{"compound": "Ti2TaRh", "space_group": "P4/mmm", "method": "PBEsol+DMFT", "Sommerfeld parameter γ [mJ/(mol K²)]": 11.124}